First-principles data

Compound	Symmetry	Functional	Result
Ba2Al3Si	P-6m2, #187	r2SCAN meta-GGA	volume of the unit cell (6 atoms) 178.4 Å³
ScCo3C2	P6/mmm, #191	r2SCAN meta-GGA	conventional cell volume 57.18 Å³; number of atoms in the cell 6
RhIrO4	Cmmm	SevenNet-0 (machine-learned potential)	cell volume V (12 atoms) 130.6 Å³
LuAl7Te16O44	P1	r2SCANh	volume of the unit cell 1000 Å³; number of formula units Z 1